First-principles data

Calculations on tetragonal InZn12 (space group I4/mmm, No. 139) with r2SCAN meta-GGA yield a conventional cell volume (Z = 2) of 407.2 Å³.
With r2SCAN meta-GGA, we obtain for tetragonal NbNi4Ta (space group P4/mmm, No. 123) a unit cell volume of 77.64 Å³, a number of formula units Z of 1 and a volume per atom of 12.94 Å³.
Calculations on orthorhombic HgLaNi (space group Cmcm, No. 63) with r2SCAN meta-GGA yield a unit cell volume of 272.3 Å³ and a number of formula units Z of 4.
With r2SCAN+D3(BJ), we obtain for orthorhombic As2S3 (space group Pmn2_1, No. 31) a conventional cell volume of 262.8 Å³ and a number of atoms in the cell of 10.
With PET-OMAD-S+D3(BJ) (machine-learned potential), we obtain for InGaS2 (space group R3m) a unit cell volume (hexagonal axes) of 268.3 Å³ and a number of formula units Z of 3.
With r2SCAN meta-GGA, we obtain for tetragonal Pt2Si2Zr (space group P4/nmm, No. 129) a volume of the conventional unit cell of 161.4 Å³ and a number of atoms in the cell of 10.
Calculations on hexagonal Ru2Si (space group P-62m, No. 189) with r2SCAN meta-GGA yield a conventional cell volume of 120.4 Å³, a number of formula units Z of 3 and a volume per atom of 13.38 Å³.
With PBE+U, we obtain for transjordanite (Ni2P) a volume of the conventional unit cell of 109.1 Å³, a number of atoms in the cell of 9 and a volume per atom of 12.12 Å³.
With HSE06 hybrid DFT, we obtain for rhombohedral ordered Ga0.5Al0.5GeTe (space group R3m, No. 160) a cell volume (hexagonal axes, 18 atoms) of 533.9 Å³.
Calculations on wurtzite CdSe (space group P63mc) with DFT (PBEsol) yield a unit cell volume (Z = 2) of 113.0 Å³.
Calculations on trigonal SSbSe2Zn (space group P-3m1, No. 164) with r2SCAN+rVV10 yield a conventional cell volume (Z = 2) of 242.9 Å³.
With DFT (PBEsol), we obtain for rhombohedral Cd4HgSe2Te3 (space group R3m, No. 160) a unit cell volume (hexagonal axes) of 953.1 Å³, a number of formula units Z of 3 and a volume per atom of 31.77 Å³.
With DFT (PBEsol), we obtain for trigonal ordered Ga0.625Al0.375P (space group P3m1, No. 156) a volume of the conventional unit cell of 323.9 Å³ and a number of atoms in the cell of 16.
Calculations on monoclinic CdIr2Pt2Th5 (space group P2/m, No. 10) with r2SCAN meta-GGA yield a cell volume (10 atoms) of 245.7 Å³.
With r2SCAN meta-GGA, we obtain for rhombohedral Hf2PtTi3 (space group R-3m, No. 166) a cell volume (hexagonal axes) of 328.5 Å³ and a number of formula units Z of 3.
With EAM (force field), we obtain for cubic AuPdTi6 (space group Pm-3, No. 200) a cell volume V (Z = 1) of 143.9 Å³ and a volume per atom of 17.98 Å³.
With r2SCAN meta-GGA, we obtain for orthorhombic CuMgRhZn (space group Pmmm, No. 47) a unit-cell volume of 54.72 Å³, a number of atoms in the cell of 4 and a volume per atom of 13.68 Å³.
Calculations on orthorhombic Co4Ge4Ta3 (space group Immm, No. 71) with DFT (PBEsol) yield a unit cell volume (Z = 2) of 297.5 Å³.
With MACE-MPA-0 (machine-learned potential), we obtain for alpha-cristobalite GeO2 a volume of the unit cell of 193.2 Å³ and a number of atoms in the cell of 12.
With PBEsol+D3(BJ), we obtain for monoclinic ordered Cd0.5Zn0.5Cl2 (space group C2/m, No. 12) a volume of the conventional unit cell (12 atoms) of 256.3 Å³.
With HSE06+D3, we obtain for trigonal Bi4P2Se3 (space group P-3m1, No. 164) a cell volume V (9 atoms) of 241.8 Å³.
With r2SCAN meta-GGA, we obtain for BC6 (space group R-3) a conventional cell volume (hexagonal axes, 42 atoms) of 251.2 Å³.
Calculations on cubic Ge4Na4NiO6 (space group F-43m, No. 216) with r2SCAN meta-GGA yield a unit cell volume of 939.6 Å³ and a number of atoms in the cell of 60.
With optB86b-vdW, we obtain for tetragonal GaPt3Zn2 (space group P4/mmm, No. 123) a volume of the conventional unit cell (Z = 1) of 86.94 Å³ and a volume per atom of 14.49 Å³.
With r2SCAN+rVV10, we obtain for orthorhombic K2Pt3Te4 (space group Fmmm, No. 69) a unit cell volume (36 atoms) of 1054 Å³.
With r2SCAN+D3(BJ), we obtain for orthorhombic NO2TiY (space group I2_12_12_1, No. 24) a volume of the conventional unit cell (20 atoms) of 227.3 Å³.
Calculations on Na2Pt8P (space group Amm2) with r2SCAN meta-GGA yield a cell volume (Z = 2) of 388.7 Å³ and a volume per atom of 17.67 Å³.
Calculations on MgCd2Zn2Te5 (space group C2/m) with DFT (PBE) yield a unit-cell volume of 532.2 Å³ and a number of formula units Z of 2.
With B3PW91, we obtain for Na2AcBiSe4 (space group P2/m) a unit-cell volume of 233.2 Å³, a number of formula units Z of 1 and a volume per atom of 29.14 Å³.
Calculations on MnHfF6 (space group R-3) with r2SCAN+rVV10 (remark: doubtful: it relaxed to a cell whose proportions differ from the given one's by over 8%) yield a unit cell volume (hexagonal axes, 24 atoms) of 339.0 Å³.
Calculations on PdNi2 (space group I4/mmm) with EAM (force field) yield a cell volume V (6 atoms) of 74.28 Å³.
Calculations on Pb3CdSe4 (space group R-3m) with SOGGA11 yield a unit-cell volume (hexagonal axes, Z = 3) of 649.4 Å³ and a volume per atom of 27.06 Å³.